DFT results

Compound & Space group & Functional & Result \\
\hline
antifluorite K$_{2}$Te & - & HSE06 & calculated minimum direct energy gap 2.98 eV \\
tetragonal YCuSb$_{2}$ & P4/nmm, no. 129 & r2SCAN & 1D u$_{rms}$(Y) at 0 K 0.042 Å; 1D u$_{rms}$(Cu) at 0 K 0.055 Å; 1D u$_{rms}$(Sb) at 0 K 0.038 Å \\